Calculated properties

r2SCAN meta-GGA predicts that YMgPd5P2 [P4/mmm] has a nearest-neighbour spacing d(P–P) of 2.21 Å, a nearest-neighbour Pd–P distance of 2.37 Å, a nearest-neighbour Mg–Pd distance of 2.82 Å, a nearest-neighbour spacing d(Pd–Pd) of 2.82 Å and a nearest-neighbour Y–Pd distance of 3.09 Å. r2SCAN meta-GGA predicts that yttrium iron germanide (Y₃Fe₂Ge₄) [C2/m] has a number of 4p electrons per germanium atom in filled states of 3.1 and a barycentre of the filled part of the Ge 4p band referenced to the Fermi energy of -3.01 eV. r2SCAN+rVV10 predicts that indium aluminum antimonide (InAl₄Sb₅) [Imm2] has a stiffness coefficient c44 of 38.5 GPa, a stiffness coefficient c55 of 38.4 GPa and a stiffness coefficient c66 of 20.6 GPa. r2SCAN+D3(BJ)-ATM predicts that chalcopyrite magnesium silicon arsenide (under 1 GPa) has a lowest zone-centre optic mode frequency (negative when imaginary) of 82.48 cm-1, an average ε∞ of 8.611 and an orientationally averaged refractive index in the long-wavelength limit of 2.934. r2SCAN+rVV10 gives NiCoMnMo₄B₇N₇SeS₇Br₃Cl₃ [P3] an atomic volume of 16.4 Å3/atom. r2SCAN meta-GGA gives Ca₂V₂O₇ (calcium pyrovanadate) [C2/m] a ratio of bulk to shear moduli (K/G) of 2.50, a speed of longitudinal sound waves of 6.34 km/s, a transverse sound velocity of 3.24 km/s, an average elastic wave velocity vm of 3.63 km/s, a Debye temperature of 441 K and a lower limit of lattice thermal conductivity of 1.2 W/mK. the study of a defect in HSE06 (with r2SCAN's lattice and size correction) predicts that O-site I (I_O) in monoclinic zirconia [P2₁/c] has a HSE06 donor ionization energy of 0.57 eV and a distance of the deepest charge transition level from the closer band edge, calculated with HSE06 of 0.57 eV. SCAN gives indium aluminum antimonide (InAlSb₂) [P6₃mc] (remark: doubtful: it includes the strain energy of another functional's geometry) a ΔEf of 0.03 eV per atom.